Simulation summary

When p-type transport in B2 BaTe is calculated with r2SCAN + spin-orbit coupling (remark: The undoped crystal's own electrons and holes change the coefficient by 10 μV/K or more up to 10¹⁸ per cm³ at 900 K, and the second set's often at heavier doping and lower temperature too. Those values hang on the gap, and on giving electrons and holes the same relaxation time. r2SCAN usually makes a gap too narrow. HSE06 gives these bands a gap of 1.42 eV), the Seebeck coefficient at 900 K and a carrier concentration of 1e+18 cm⁻³ is 660 μV/K, the Seebeck coefficient at 900 K and a carrier concentration of 1e+19 cm⁻³ is 478 μV/K, the Seebeck coefficient at 900 K and a carrier concentration of 1e+20 cm⁻³ is 287 μV/K and the Seebeck coefficient at 900 K and a carrier concentration of 1e+21 cm⁻³ is 133 μV/K.

When LaAg4Al2 in I4/mmm is calculated with r²SCAN, the heat of formation is -0.26 eV per atom.

We ran GAM on ZrReSn2S8 in C2/m and found that its heat of formation is -0.31 eV per atom.

We ran r²SCAN on Y7Co4InGe12 in P4/m and found that its average partial charge on yttrium by Bader partitioning is 1.63 e, its average partial charge on cobalt by Bader partitioning is -0.51 e, its average partial charge on indium by Bader partitioning is -0.55 e and its average partial charge on germanium by Bader partitioning is -0.73 e.

When Fe3AlGe in R-3m is calculated with r²SCAN, the net spin moment is 0.00 μB per atom.

We ran SG4 on ZnLa3O in Pm-3m (on the lattice of MgLa3O) and found that its lowest q = 0 optical phonon frequency ν_opt (minus sign if imaginary) is 64.57 cm^-1.

We ran r²SCAN on Ni3InN in Pm-3m and found that its plasma frequency is 3.0 eV, its Fermi-surface rms of the electron group velocity is 0.37 ×10⁶ m/s, its sum of the spin-up and spin-down DOS at the Fermi energy is 0.29 per eV per atom, its λ is 0.25, its transport EPC parameter is 0.22 and its phonon energy at which the cumulative transport electron-phonon coupling reaches half its total is 15 meV.

When Zn_Ag in Au3AgSn3 in R-3 (sublattice concentration 1/4) is calculated with PBEsol, the substitution energy is 0.01 eV.

We ran r²SCAN on Au_Mn in L10 MnAl (sublattice concentration 1/16) and found that its a-axis length is 2.722 Å, its ⟨d_NN⟩ (dopant site, 12-fold coordination) is 2.727 Å and its per-atom volume change ΔV/V_0 is 1.665 %.

When AgCuAl6 in P4/mmm is calculated with PBEsol (remark: without LO-TO splitting), the highest-frequency Γ mode without LO–TO splitting is 318 cm^-1.

We ran r2SCAN+U shifted to the HSE06 gap on CsNiInF6 in Imma and found that its long-wavelength limit of the optical refractive index n_∞ is 1.49, its electronic part of the relative permittivity (ε_el) is 2.22, its refractive index n (λ = 589 nm) is 1.50, its birefringence in the long-wavelength limit is 0.017, its double refraction for 589 nm light is 0.018 and its Abbe value is 67.

When ordered Ga0.5Al0.5As0.5Sb0.5 (010) in Pmm2 (t_film = 10.5 Å) is calculated with HSE06, the surface EA is 4.10 eV.

When ScNiCu4 in F-43m is calculated with r²SCAN, the unscreened plasma energy of the conduction electrons is 4.45 eV, the lowest plasmon frequency is 9.52 eV, the −Re(ε)/Im(ε) at a wavelength of 633 nm is 0.64, the opaque-surface solar absorptance α_sol is 37 %, the visible light transmittance of a 10 nm film is 27 % and the avg. Im ε_inter for λ from 800 to 2500 nm is 39.

We ran r²SCAN on Sr2PdPtIn4 in Amm2 and found that its rigidity modulus is 27.5 GPa, its Young's modulus (Y) is 70.7 GPa, its Poisson ratio is 0.29, its density ρ is 7.89 g/cc, its bulk modulus under hydrostatic loading is 52.3 GPa and its universal anisotropy index A^U is 0.88.

We ran r2SCAN+rVV10 on CsCuMnSe2 in Cmme and found that its energy above hull (E_hull) is 24 meV atom⁻¹, its cohesive energy is 3.69 eV per atom and its density ρ is 5.10 g/cc.

When Fe2Se3 in Cmc2_1 is calculated with HSE06, the theoretical smallest direct band-gap energy E_g,dir is 1.52 eV.

When FeNi8 in I4/mmm is calculated with r²SCAN, the rigidity modulus is 108 GPa and the Young's modulus (Y) is 279 GPa.

We ran r²SCAN on YV2B6 in P6/mmm and found that its relative change in magnetic moment per unit volumetric strain, (dM/M)/(dV/V) is 2.74 and its bulk modulus under hydrostatic loading is 200 GPa.

We ran r2SCAN+U on RbFeScF6 in C2 and found that its net magnetization is 0.29 T.

We ran HSE06 + spin-orbit coupling on In0.9375Ga0.0625As0.25P0.75/In0.625Al0.375As on InP(001) and found that its conduction band offset (In0.625Al0.375As relative to In0.9375Ga0.0625As0.25P0.75) is 0.165 eV, its valence band offset (In0.9375Ga0.0625As0.25P0.75 relative to In0.625Al0.375As) is -0.130 eV, its theoretical bandgap of In0.9375Ga0.0625As0.25P0.75 is 1.113 eV and its theoretical bandgap of In0.625Al0.375As is 1.149 eV.

We ran r2SCAN+U on Y3MoO7 in C222_1 and found that its T_C is 8.2 K, its magnetic ordering temperature in the mean-field approximation is 23 K, its Curie-Weiss temperature θ_CW is 23 K, its total magnon bandwidth W_mag is 26 meV, its spin-wave stiffness constant D is 19 meV Å² and its exchange stiffness A is 0.05 pJ/m.

When CsTlCu2Br3Cl in P1 ((001) biaxial strain, ε = -1.2%) is calculated with r²SCAN, the longest Cl bond length in the first coordination shell is 2.125 Å.

We ran r2SCAN + spin-orbit coupling on free carriers (electrons) in SrSi2B2O8 in Pnma and found that its Seebeck coefficient at room temperature and a carrier concentration of 1e+18 cm⁻³ is -410 μV/K, its Seebeck coefficient at room temperature and a carrier concentration of 1e+19 cm⁻³ is -219 μV/K and its Seebeck coefficient at room temperature and a carrier concentration of 1e+20 cm⁻³ is -71 μV/K.

When Ba8Al10O5(BO3)12 in P-1 is calculated with r²SCAN, the energy above hull (E_hull) is 0.0 meV atom⁻¹, the cohesive energy is 6.50 eV per atom and the density ρ is 3.85 g/cc.